{"formula": "tetragonal (HF)₄(ClF)", "sg": "I4", "xc": "r2SCAN+D4", "ρ_calc [g/cc]": 1.58, "decomposition energy ΔE_d (compound minus competing phases) [meV/atom]": 82}
{"formula": "trigonal Li₃IBr₂", "sg": "P-3m1", "xc": "DFT-r2SCAN", "mean atomic volume [Å3/atom]": 22.8}